DFT results

Calculations on vanadium incorporated on the Ti sublattice (site 3 of 3) in Al2 C2 Cr1 Ti3 in P3m1, No. 156 (1 out of 12) with r²SCAN yield a substitution energy of 0.41 eV.

With r²SCAN, we obtain for Ac1 In1 O2 Se1 in P2₁/m, No. 11 a hole mass (along b) of 0.58 m_e, a hole mass (at 22° from the normal to the bc plane) of 3.9 m_e and a hole mass (at 17° from [10−1]) of 14 m_e.

With r²SCAN+rVV10 with HSE06 band edges, we obtain for Ta₂Te₃ (201̄) on top of strontium tungstate (101) (remark: this method failed a lab check: a barrier's change between two metals on one substrate) an electron barrier of 3.81 eV and a hole barrier of 2.14 eV.

Calculations on Ir2 Sc1 Zr3 in Pmc2₁, No. 26 with r²SCAN yield a states at the Fermi level per eV per atom of its element (Sc 3d) of 0.74, a states at the Fermi level per eV per atom of its element (Zr 4d) of 0.86 and a states at the Fermi level per eV per atom of its element (Ir 5d) of 0.23.

With r²SCAN+rVV10, we obtain for Bi(0001) on CaF2(110) (fluorite structure) (remark: this method failed a lab check: a work of adhesion's change between two substrates) a work of separation of 0.25 J/m², a work of adhesion (at most twice the metal's surface energy) of 0.25 J/m² and a contact angle of 102 degrees.

With r²SCAN, we obtain for Al3 Ga1 Ir2 in Pmc2₁, No. 26 an energy of formation of -0.75 eV per atom.

Calculations on Zr4InSn in P4/mcc with r²SCAN yield a states at Fermi level with spin-orbit coupling of 0.72 per eV per atom.

Calculations on interstitial H in Mg4P6N12S in I-43m with DD-RSH-CAM yield a transition level above valence band (+1/-1) of 4.90 eV and a transition level below conduction band (+1/-1) of 2.66 eV.